At the r²SCAN+U+rVV10 level, monoclinic VCl$_{2}$F$_{2}$ in P2/c, monoclinic shows an electron effective mass m* of 5.00 m₀.

At the r2SCAN level, monoclinic C$_{11}$H$_{13}$N$_{5}$ in C2/c, monoclinic shows an E$_{g}$ (r2SCAN, no SOC) of 2.56 eV.

At the r²SCAN+rVV10 level, SrLaAgS3 in Pnma shows an effective mass of electrons along the crystallographic b axis of 0.47 m₀, an electron m* (∥ a) of 1.4 m₀ and a m$_{e}$*[001] of 6.8 m₀.

According to r2SCAN, Rh4PdPt4 in I4/mmm has a CIELAB lightness L* of 90, a CIELAB red-green coordinate a* of 0.00, a b* coordinate in CIELAB colour space of 3 and a CIELAB chroma C* of 3.

At the r2SCAN level, Sc2MgTiN in P4/mmm shows an elastic constant C$_{11}$ of 205 GPa, an elastic constant C$_{12}$ of 42.5 GPa, an elastic constant C$_{13}$ of 73.5 GPa, an elastic constant C$_{33}$ of 211 GPa, an elastic constant C$_{44}$ of 95.8 GPa and an elastic constant C$_{66}$ of 80.9 GPa.

According to r2SCAN, hexagonal NdCuIn(11$\bar{2}$1) surface in P$\bar{6}$2m, hexagonal (half a layer of CuIn termination above Nd) has a vacuum work function of 3.6 eV.

At the r2SCAN level, tetragonal Ti$_{4}$TaZn$_{5}$ in P4/mmm, tetragonal shows a calculated VBM–CBM gap of 0.0 eV.

According to r²SCAN+U, rhombohedral CdFeSn(PO$_{4}$)$_{3}$ in R3c, rhombohedral has an energy above the hull (EAH) of 0.0 meV/atom, a mass density of 4.06 g/cm^3 and an E$_{form}$ (SOC) of -2.233 eV/atom.

According to r²SCAN+U+rVV10, VCl3·6H2O in P21/c has a spontaneous magnetization of 0.10 T.

At the r²SCAN+SOC level, tetragonal TaCrPt$_{2}$ in P4/mmm, tetragonal shows a net spin magnetization of 0.45 T.

At the r2SCAN level, tetragonal Sr$_{2}$CuZn$_{4}$Si$_{3}$ in P$\bar{4}$m2, tetragonal shows a magnitude of e²qQ/h at the Cu site of 5.09 MHz and a highest pure quadrupole resonance frequency of copper of 2.54 MHz.

According to r2SCAN, the F$_{\mathrm{i}}$–Be$_{\mathrm{Ga}}$ center in GaN (gallium nitride) (remark: Be_Ga–F_i can rearrange into a lower defect; F_i can rearrange into a lower defect) has an E$_{b}$ for Be$_{\mathrm{Ga}}^{1-}$ + F$_{\mathrm{i}}^{1+}$ ⇌ (Be$_{\mathrm{Ga}}$-F$_{\mathrm{i}}$)$^{0}$ (> 0 is attractive) of 1.78 eV, an E$_{b}$ for Be$_{\mathrm{Ga}}^{1-}$ + F$_{\mathrm{i}}^{0}$ ⇌ (Be$_{\mathrm{Ga}}$-F$_{\mathrm{i}}$)$^{1-}$ (> 0 is attractive) of 0.92 eV and an E$_{b}$ for Be$_{\mathrm{Ga}}^{1-}$ + F$_{\mathrm{i}}^{1-}$ ⇌ (Be$_{\mathrm{Ga}}$-F$_{\mathrm{i}}$)$^{2-}$ (> 0 is attractive) of -0.61 eV.

At the r²SCAN+U level, Sr2InPuO6 in P21/c shows an avg. Bader charge (Sr) of 1.62 e, an avg. Bader charge (In) of 1.96 e, an avg. Bader charge (Pu) of 2.56 e and an avg. Bader charge (O) of -1.29 e.

At the BEEF-vdW level, MgGaPd2 in Fm-3m shows a lowest zone-centre optic mode frequency (negative when imaginary) of 109.1 cm⁻¹.

According to HSE06+SOC, hole transport in monoclinic AuGeP in C2, monoclinic has a S (300 K, doping 1e+18 cm⁻³) of 442 μV K⁻¹, a S (300 K, doping 1e+19 cm⁻³) of 254 μV K⁻¹, a S (300 K, doping 1e+20 cm⁻³) of 120 μV K⁻¹ and a S (300 K, doping 1e+21 cm⁻³) of 44 μV K⁻¹.

At the r²SCAN+rVV10 level, monoclinic NaPu5Cl12 in C2/m, No. 12 shows a plasma frequency of 0.40 eV, an rms band velocity at the Fermi level of 0.45 ×10⁵ m/s, a ρλ of 155 ×10⁻¹⁶ Ω m², a lowest plasma frequency ω$_{p}$ of 0.24 eV, a ħω_p (max) of 0.52 eV and a ρλ along the most favorable axis of 103 ×10⁻¹⁶ Ω m².

At the optB86b-vdW level, orthorhombic Ti$_{2}$Ag in Cmcm, orthorhombic (remark: doubtful: it includes the strain energy of another functional's geometry) shows a ΔE vs. I4/mmm order of 144.1 meV/atom.

According to r2SCAN, orthorhombic BaCu(CO$_{3}$)F$_{2}$ in Pbcm, orthorhombic has an incompressibility of 71 GPa.

According to r²SCAN with HSE06 band edges, Sn_Ba in benitoite-type SnBaSi3O9 (remark: further charges may be stable) has an acceptor ionization energy (0/1-) of 5.15 eV and a (0/1-) level's depth below the conduction band minimum of 0.64 eV.

At the PET-OMat-S (machine-learned potential) level, Cu substituting for Pd (site 1 of 4) in MnPd9Ag2 in P4/mmm (1 in 18) shows a substitutional energy of -0.1 eV.

At the HSE06+SOC level, monoclinic Cu$_{2}$ZnSnTe$_{3}$Se in Cm, monoclinic shows a 300 K thermoelectric power (TEP) without doping of -115 μV K⁻¹, a 600 K thermoelectric power (TEP) without doping of -86 μV K⁻¹ and a 900 K thermoelectric power (TEP) without doping of -70 μV K⁻¹.

According to rVV10, Bi2Sb2S2Te3Se in Cm has a heat of formation of -0.3 eV/atom.

At the r²SCAN+rVV10 level, MgGeP$_{2}$(110) grown on LaSF(001), coincidence cell 2 shows an ideal work of separation (W$_{sep}$) of 0.774 J/m^2, a shortest distance across the interface of 2.42 Å and an interface dipole Δ of 0.381 eV.

According to r²SCAN+SOC, TiMnRh4Zn2 in P4/mmm has an orbital magnetic moment of rhodium with spins along the b axis of -0.013 Bohr magnetons and a μ$_{orb}$ of Rh (spins ∥ a) of 0.000 Bohr magnetons.